Simulation summary

MoRh2Al5 (Cm) was studied in GGA-PBEsol, where its unit cell volume (Z = 2) equals 230.3 Å³. LiCdVF6 (P-31c) was studied in PBE+U, where its volume of the unit cell equals 230.9 Å³, its number of formula units Z equals 2 and its volume per atom equals 12.83 Å³. Within r2SCAN+U, HfMoO4 (I41/amd, No. 141) is found to have a cell volume V (24 atoms) of 250.3 Å³ and a volume per atom of 10.43 Å³. LiInO2 (I41/amd) was studied in PET-OMat-S (machine-learned potential), where its unit cell volume (Z = 4) equals 181.7 Å³. Within PET-MAD-S 1.6 (machine-learned potential), Re3Si4 (I4/mmm) is found to have a unit cell volume (14 atoms) of 182.8 Å³. CaCr4MnSe8 (F-43m, No. 216) was studied in GGA-PBEsol, where its volume of the conventional unit cell equals 1234 Å³ and its number of formula units Z equals 4. Within PBE+D3(BJ), MoSSe (P-3m1) is found to have a volume of the unit cell of 110.9 Å³, a number of formula units Z of 2 and a volume per atom of 18.48 Å³. Within GGA-PBEsol, hexagonal hafnium diboride is found to have a unit-cell volume of 29.20 Å³ and a number of formula units Z of 1.